Calculated properties

| compound | space group | case | method | result |
|---|---|---|---|---|
| Sb2Se2S | C2/m | - | DFT-LDA | highest zone-centre vibration of the computed cell 219.9 cm⁻¹ |
| monoclinic Ti2Cd | C2/m | - | HSE06 hybrid DFT | highest zone-centre vibration of the computed cell 321.5 cm⁻¹ |
| tetragonal germanium oxide | I4_1/amd | - | DFT (PBEsol) | highest zone-centre vibration of the computed cell 797.1 cm⁻¹ |
| orthorhombic VIrO4 | Cmmm | - | PET-OMat-S (machine-learned potential) | highest zone-centre vibration of the computed cell 671.2 cm⁻¹ |
| orthorhombic MgNiO2 | Pmmm | -4.5% uniaxial strain along [001], other dimensions held | HSE06 hybrid DFT | highest zone-centre vibration of the computed cell 647.6 cm⁻¹; largest spin moment on one atom 1.670 μB; energy relative to the unstrained cell 24.89 meV/atom; uniaxial stress, positive in tension -21.28 GPa |
| orthorhombic Al3GaAsSb3 | Pmm2 | - | HSE06 hybrid DFT | highest zone-centre vibration of the computed cell 350.3 cm⁻¹; energy of mixing from Ga4AsSb3 and Al4AsSb3 in the Pmm2 structure 9.911 meV/atom |
| triclinic LaLu3S4TeSe | P1 | - | r2SCAN meta-GGA | highest zone-centre vibration of the computed cell 331.7 cm⁻¹; energy of mixing from Lu4S4TeSe and La4S4TeSe in the C2/m structure 23.34 meV/atom |
| tetragonal LaSc2RhZn2 | I4mm | - | PET-MAD-S 1.6 (machine-learned potential) | highest zone-centre vibration of the computed cell 237.8 cm⁻¹ |